First-principles data

According to HSE06+D3, chalcopyrite GaAlAs$_2$ has a unit-cell volume of 353.4 Å³ and a number of formula units Z of 4.

According to HSE, monoclinic SrIr$_3$O$_6$ (C2/m, No. 12) has a unit-cell volume of 282.2 Å³ and a number of atoms in the cell of 20.

At the rVV10 level, monoclinic Bi$_3$SbSe$_4$Cl$_4$ (Cm, No. 8) shows a unit-cell volume (24 atoms) of 721.9 Å³.

At the PET-MAD-S 1.6 (machine-learned potential) level, trigonal CaCd$_2$Sb$_2$ (P-3m1, No. 164) shows a unit-cell volume of 144.6 Å³ and a number of formula units Z of 1.

At the r²SCAN level, orthorhombic Li$_2$TiO$_3$ (Imm2, No. 44) shows a unit-cell volume (Z = 2) of 103.3 Å³.

According to r²SCAN, orthorhombic Ca$_6$SiN$_2$Se (Cmmm, No. 65) has a unit-cell volume (20 atoms) of 432.8 Å³ and a volume per atom of 21.64 Å³.

According to GGA-PBEsol, Hf10SnO21 (P-1) has a unit-cell volume of 757.8 Å³ and a number of atoms in the cell of 64.

At the r²SCAN level, CoAg8O (P4/nmm) shows a unit-cell volume (Z = 2) of 316.4 Å³.